First-principles data

- bikitaite (LiAlSi2O6·H2O) (P1, no. 1): r2SCAN meta-GGA (remark: signs depend on the cell's orientation) second-harmonic coefficient (d11) -0.41 pm/V, second-harmonic coefficient (d13) 0.12 pm/V, second-harmonic coefficient (d32) -0.10 pm/V, second-harmonic coefficient (d33) 0.08 pm/V, second-harmonic coefficient (d22) -0.07 pm/V, second-harmonic coefficient (d16) 0.06 pm/V
- MgZn7Se8 (F-43m): r2SCAN meta-GGA (remark: signs depend on the cell's orientation) second-harmonic coefficient (d14) 19.7 pm/V
- BOF (Cm): r2SCAN meta-GGA (remark: signs depend on the cell's orientation) second-harmonic coefficient (d32) -0.91 pm/V, second-harmonic coefficient (d12) -0.77 pm/V, second-harmonic coefficient (d11) 0.43 pm/V, second-harmonic coefficient (d13) 0.39 pm/V, second-harmonic coefficient (d33) 0.23 pm/V, second-harmonic coefficient (d31) 0.22 pm/V
- rhombohedral Na3VO4·3H2O (R3, no. 146): r2SCAN meta-GGA (remark: signs depend on the cell's orientation) second-harmonic coefficient (d22) 1.79 pm/V, second-harmonic coefficient (d33) 1.59 pm/V, second-harmonic coefficient (d31) -0.98 pm/V, second-harmonic coefficient (d11) 0.43 pm/V
- monoclinic CaMg2Al2N4 (Cm, no. 8): r2SCAN meta-GGA (remark: signs depend on the cell's orientation) second-harmonic coefficient (d33) 6.99 pm/V, second-harmonic coefficient (d32) -4.79 pm/V, second-harmonic coefficient (d31) 3.48 pm/V, second-harmonic coefficient (d13) -0.93 pm/V, second-harmonic coefficient (d11) -0.44 pm/V, second-harmonic coefficient (d12) 0.37 pm/V
- monoclinic Hf(H2PO4)(PO4)·2H2O (P21, no. 4): r2SCAN meta-GGA (remark: signs depend on the cell's orientation) second-harmonic coefficient (d22) -0.27 pm/V, second-harmonic coefficient (d16) 0.13 pm/V, second-harmonic coefficient (d23) -0.05 pm/V, second-harmonic coefficient (d14) -0.02 pm/V
- tetragonal Cu2InAlTe4 (I-4, no. 82): r2SCAN meta-GGA (remark: signs depend on the cell's orientation) second-harmonic coefficient (d14) 93.2 pm/V, second-harmonic coefficient (d31) -19.1 pm/V
- tetragonal Cu2CdSiS4 (I-42m, no. 121): r2SCAN meta-GGA (remark: signs depend on the cell's orientation) second-harmonic coefficient (d14) -4.26 pm/V
- triclinic TaTeO5 (P1, no. 1): r2SCAN meta-GGA (remark: signs depend on the cell's orientation) second-harmonic coefficient (d12) 10.8 pm/V, second-harmonic coefficient (d13) 7.59 pm/V, second-harmonic coefficient (d23) 6.90 pm/V, second-harmonic coefficient (d11) 5.99 pm/V, second-harmonic coefficient (d31) -5.55 pm/V, second-harmonic coefficient (d16) 3.65 pm/V